crystal & symmetry & system & functional & phonon frequency below which 50% of the heat is carried for a grain size of 100 nm [1/cm] & phonon frequency below which 90% of the heat is carried for a grain size of 100 nm [1/cm] \\
\hline
La2O2(SO4) & C2/c & at 300 K & r²SCAN & 83 & 364 \\
Gd$_3$O$_{24}$Y$_{13}$ & #5 & absolute temperature 600 K & r²SCAN & 65 & 150 \\
Ba$_4$MnO$_{12}$Sn$_3$ & #229 & absolute temperature 300 K & r2SCAN+U & 96 & 240 \\
CuNb$_3$O$_8$ & #14 & absolute temperature 300 K & r²SCAN & 59 & 247 \\
La$_2$N$_7$P$_3$ & #15 & absolute temperature 300 K & r²SCAN & 103 & 483 \\
BaY6Si3B6O24F2 & P3m1 & at 600 K & r²SCAN & 60 & 255 \\
Fe$_3$O$_{10}$P$_2$ & #14 & absolute temperature 300 K & r2SCAN+U & 73 & 220 \\
As$_4$Ga$_2$MgSi & #121 & absolute temperature 300 K & r²SCAN & 72 & 160 \\